Calculated properties

TM run on BaCdGa₃ (I4̄m2, No. 119) finished: unit cell volume = 227.8 Å³, number of atoms in the cell = 10
rev-vdW-DF2 run on LaHBrI (P3̄m1, No. 164) finished: cell volume V = 218.9 Å³, number of atoms in the cell = 8
PET-OMAD-S+D3(BJ) (machine-learned potential) run on Hg2GeSiP4 (I-4) finished: volume of the conventional unit cell (16 atoms) = 333.4 Å³
r2SCAN+rVV10 run on SrCaPtAl (R3m, No. 160) finished: volume of the unit cell (hexagonal axes) = 374.6 Å³, number of formula units Z = 3
DFT-r2SCAN run on PaPt₂Al (Fm3̄m, No. 225) finished: conventional cell volume (16 atoms) = 302.7 Å³
MACE-MPA-0+D3(BJ) (machine-learned potential) run on RbZn₄P₂As (P4/mmm, No. 123) finished: volume of the unit cell (8 atoms) = 168.3 Å³, volume per atom = 21.04 Å³
DFT-r2SCAN run on AuZn7Ge8As12P4 (P1) finished: unit cell volume = 702.7 Å³, number of atoms in the cell = 32
DFT-r2SCAN run on LaAuZn (P63/mmc) finished: unit cell volume (Z = 2) = 139.5 Å³, volume per atom = 23.25 Å³
PET-OMAD-S (machine-learned potential) run on CaSO4 (I41/amd) finished: volume of the unit cell = 294.8 Å³, number of atoms in the cell = 24, volume per atom = 12.29 Å³
PET-OMat-S (machine-learned potential) run on Ba₂Pt₂Zn (Immm, No. 71) finished: unit cell volume = 268.2 Å³, number of atoms in the cell = 10
GFN1-xTB (tight binding) run on In₇P₄As₃ (Cm, No. 8) finished: cell volume (28 atoms) = 760.4 Å³
DFT-PBEsol run on TiRu₄Si₂Ge (Pmmm, No. 47) finished: unit cell volume = 104.3 Å³, number of atoms in the cell = 8, volume per atom = 13.04 Å³
LDA+U run on uranyl dichloride (R3̄m, No. 166) finished: unit cell volume (hexagonal axes, 15 atoms) = 281.2 Å³
PET-OMat-S (machine-learned potential) run on WCoNiSi₃ (Pmm2, No. 25) finished: unit-cell volume = 83.06 Å³, number of atoms in the cell = 6
PET-MAD-S 1.6 (machine-learned potential) run on ordered TiGe₀.₅Si₀.₅ (C222, No. 21) finished: cell volume V (8 atoms) = 130.7 Å³
DFT-r2SCAN run on CsCr₃Sb₅ (Amm2, No. 38) finished: unit cell volume (18 atoms) = 522.0 Å³, volume per atom = 29.00 Å³
r2SCAN+rVV10 run on Zr₅BSb₃ (P6₃/mcm, No. 193) finished: conventional cell volume = 358.0 Å³, number of formula units Z = 2
DFT-PBE run on α-tricadmium diphosphide finished: unit cell volume (40 atoms) = 978.0 Å³, volume per atom = 24.45 Å³
DFT-r2SCAN run on dimagnesium iron hexahydride (Fm3̄m, No. 225) finished: volume of the conventional unit cell (36 atoms) = 257.0 Å³, volume per atom = 7.140 Å³
DFT-r2SCAN run on Au2Sn (I4/mmm) finished: unit-cell volume (Z = 2) = 120.6 Å³
DFT-HSE06 run on NdRu2O5 (Pnma) finished: conventional cell volume = 782.1 Å³, number of atoms in the cell = 64
r2SCAN+rVV10 run on TlAuTe₂ (C2/m, No. 12) finished: cell volume = 255.5 Å³, number of formula units Z = 2
DFT-HSE06 run on BaMgB₂O₅ (C2, No. 5) finished: unit cell volume (18 atoms) = 239.4 Å³
r2SCAN+rVV10 run on TlAl₂AsO₆ (P3̄, No. 147) finished: unit-cell volume = 242.2 Å³, number of formula units Z = 2
vdW-DF3-opt2 run on aluminum oxide chloride (Pmmn, No. 59) finished: cell volume V = 89.04 Å³, number of formula units Z = 2, volume per atom = 14.84 Å³
DFT-HSE06 run on Mg₃NiO₄ (Pm3̄m, No. 221) finished: cell volume V = 73.52 Å³, number of atoms in the cell = 8, volume per atom = 9.190 Å³
DFT-r2SCAN run on AlTa₃N₆ (Pna2₁, No. 33) finished: unit-cell volume = 463.2 Å³, number of formula units Z = 4
HSE12s run on Ti₂SnN (P6₃/mmc, No. 194) finished: volume of the unit cell = 113.8 Å³, number of atoms in the cell = 8
DFT-r2SCAN run on ZrNb₇ (P4/mmm, No. 123) finished: volume of the conventional unit cell (8 atoms) = 149.0 Å³, volume per atom = 18.63 Å³
DFT-PBEsol run on SnPb₃SSe₃ (I4mm, No. 107) finished: cell volume V = 435.5 Å³, number of atoms in the cell = 16
r2SCAN+U run on Cs₂NiPuO₆ (C2/m, No. 12) finished: unit cell volume = 773.6 Å³, number of atoms in the cell = 40, volume per atom = 19.34 Å³
PET-OMAD-S (machine-learned potential) run on CaSc₂Se₄ (I422, No. 97) finished: conventional cell volume = 361.0 Å³, number of formula units Z = 2, volume per atom = 25.79 Å³